Computed values

Within DFT (r2SCAN), LaNiAs₂ in P4/nmm is found to have a colour parameter L* of 75, a CIE a* of -3, a CIE 1976 b* coordinate of 5 and a CIELAB chroma C* of 5.
Within DFT (r2SCAN), TaNb2W in P2/m is found to have a colour parameter L* of 79, a CIE a* of 0.00, a CIE 1976 b* coordinate of 1 and a CIELAB chroma C* of 1.